Computed values

r²SCAN run on Eu₂DyNbO₆ (I4/m) (remark: 4f levels left out) finished: energy above hull (E_hull) = 23 meV per atom, mass density = 7.79 g/cm3, total magnetization excluding the 4f moments of dysprosium = 14 μB per formula unit
r²SCAN run on LiAg₂PdCl₆ (P1) finished: energy above hull (E_hull) = 43 meV per atom, E_coh per atom = 2.80 eV/atom, mass density = 3.93 g/cm3
r²SCAN+rVV10 run on C₈H₄N₄O₂Pb (C222₁) finished: energy above hull (E_hull) = 242 meV per atom, E_coh per atom = 5.36 eV/atom, mass density = 3.00 g/cm3, ΔH_f (incl. SOC) = -0.135 eV/atom
r²SCAN+rVV10 run on NaLiHfCl₆ (P-31c) finished: energy above hull (E_hull) = 0.0 meV per atom, E_coh per atom = 4.12 eV/atom, mass density = 3.30 g/cm3, ΔH_f (incl. SOC) = -2.190 eV/atom
r²SCAN run on Cs₂TlGaF₆ (Fm-3m) finished: energy above hull (E_hull) = 0.0 meV per atom, E_coh per atom = 4.00 eV/atom, mass density = 5.65 g/cm3, ΔH_f (incl. SOC) = -2.822 eV/atom
r²SCAN+U run on Li5MoO5 (C2/m) finished: energy above hull (E_hull) = 7 meV per atom, mass density = 3.35 g/cm3
r²SCAN+rVV10 run on Tl3LaNp2Te6 (C2/m) finished: energy above hull (E_hull) = 0.0 meV per atom, E_coh per atom = 4.13 eV/atom, mass density = 7.60 g/cm3
r²SCAN run on Gd2O3 (Ia-3) finished: energy above hull (E_hull) = 0.0 meV per atom, E_coh per atom = 7.03 eV/atom, mass density = 7.64 g/cm3 [measured: density 7.61 g/cm³]
r²SCAN+U run on cobalt dititanate (CoTi₂O₅) (C2/c) finished: energy above hull (E_hull) = 25 meV per atom, mass density = 4.58 g/cm3
r²SCAN+U run on MgGaVO₄ (P4₁) finished: energy above hull (E_hull) = 33 meV per atom, mass density = 4.69 g/cm3
r²SCAN run on RhAsS (Pmn2₁) finished: energy above hull (E_hull) = 33 meV per atom, E_coh per atom = 4.47 eV/atom, mass density = 6.90 g/cm3 [measured: RhAsS (pyrite-type derivative): density 7.22 g/cm³ (298 K, X-ray density)]
r²SCAN+rVV10 run on Ba₅Ga₄Te₄S₇ (Imm2) finished: energy above hull (E_hull) = 0.0 meV per atom, E_coh per atom = 4.34 eV/atom, mass density = 4.79 g/cm3, ΔH_f (incl. SOC) = -1.596 eV/atom
r²SCAN run on AgNiSbS3 (P212121) finished: energy above hull (E_hull) = 33 meV per atom, E_coh per atom = 3.46 eV/atom, mass density = 5.00 g/cm3, ΔH_f (incl. SOC) = -0.301 eV/atom
r²SCAN run on Cs₄Rb₂AuO (Cm) finished: energy above hull (E_hull) = 56 meV per atom, E_coh per atom = 1.79 eV/atom, mass density = 2.89 g/cm3, ΔH_f (incl. SOC) = -0.469 eV/atom
r²SCAN+rVV10 run on ditellurium iodide (Te₂I) (Pnma) finished: energy above hull (E_hull) = 0.0 meV per atom, E_coh per atom = 2.22 eV/atom, mass density = 5.71 g/cm3, ΔH_f (incl. SOC) = -0.063 eV/atom [measured: density 5.88 g/cm³ (single crystal, X-ray density, X-ray diffraction)]
r²SCAN+rVV10 run on TaIrSe4 (Pmn21) finished: energy above hull (E_hull) = 0.0 meV per atom, E_coh per atom = 5.21 eV/atom, mass density = 8.70 g/cm3, ΔH_f (incl. SOC) = -0.743 eV/atom
r²SCAN run on BaPd₂S₄ (P2₁/m) finished: energy above hull (E_hull) = 0.0 meV per atom, E_coh per atom = 4.16 eV/atom, mass density = 5.05 g/cm3
r²SCAN+rVV10 run on AsO2 (Pnma) finished: energy above hull (E_hull) = 0.0 meV per atom, E_coh per atom = 4.20 eV/atom, mass density = 4.42 g/cm3
r²SCAN+rVV10 run on KAu₂SbS₄ (I222) finished: energy above hull (E_hull) = 68 meV per atom, E_coh per atom = 3.37 eV/atom, mass density = 5.32 g/cm3, ΔH_f (incl. SOC) = -0.399 eV/atom
r²SCAN+rVV10 run on Rb₂TiBr₂Cl₄ (I4/mmm) finished: energy above hull (E_hull) = 3 meV per atom, E_coh per atom = 3.67 eV/atom, mass density = 3.41 g/cm3
r²SCAN+U run on NiPdF₅ (P-1) finished: energy above hull (E_hull) = 83 meV per atom, mass density = 4.63 g/cm3
r²SCAN run on YCuOTe (P4/nmm) finished: energy above hull (E_hull) = 43 meV per atom, E_coh per atom = 5.30 eV/atom, mass density = 6.60 g/cm3, ΔH_f (incl. SOC) = -2.014 eV/atom
r²SCAN+rVV10 run on Rb5V2S6 (C2/c) finished: energy above hull (E_hull) = 0.0 meV per atom, E_coh per atom = 3.86 eV/atom, mass density = 2.86 g/cm3
r²SCAN+U+rVV10 run on cesium copper tribromide (CsCuBr₃) (C222₁) finished: energy above hull (E_hull) = 0.0 meV per atom, mass density = 4.84 g/cm3